{"formula": "TiVN2", "sg": "P4/mmm, No. 123", "xc": "r2SCAN meta-GGA", "heat of formation [eV/atom]": -1.62}
{"formula": "BaRh", "sg": "Cmcm, No. 63", "xc": "DFT (PBE)", "magnetization M [Bohr magnetons per atom]": 0.00}
{"formula": "TlScTe2", "sg": "R-3m, No. 166", "xc": "HSE06 hybrid DFT", "calculated band gap E_g [eV]": 0.53}
{"formula": "Na5LiBi2", "sg": "P4/nmm", "xc": "r2SCAN+rVV10", "density ρ [g cm⁻³]": 4.39, "decomposition energy ΔE_d (compound minus competing phases) [meV per atom]": 13, "crystal binding energy relative to isolated atoms [eV/atom]": 2.06}
{"formula": "Na2CuO3", "sg": "P-1, No. 2", "case": "NM calculation", "xc": "r2SCAN meta-GGA", "calculated band gap E_g [eV]": 0.24}
{"formula": "AlAs (aluminium arsenide)", "case": "uniaxial strain ∥ [110]: -2.4%", "xc": "HSE06 hybrid DFT", "calculated minimum direct band gap [eV]": 2.761, "expt.": "unstrained AlAs (F-43m): smallest direct gap 3.13 eV (Gamma-Gamma)"}
{"formula": "Ba3FeS5", "sg": "I4/mcm, No. 140", "xc": "r2SCAN+rVV10", "maximum local magnetic moment [Bohr magnetons]": 3.19, "volume magnetization μ_0M [T]": 0.20, "magnitude of the spin polarisation P at the Fermi energy [%]": 100, "energy gain of the FM state over the most stable alternative spin configuration [meV per magnetic atom]": 46}
{"formula": "CsCl-type MgPd", "sg": "Pm-3m", "xc": "DFT (PBE)", "heat of formation [eV/atom]": -0.71}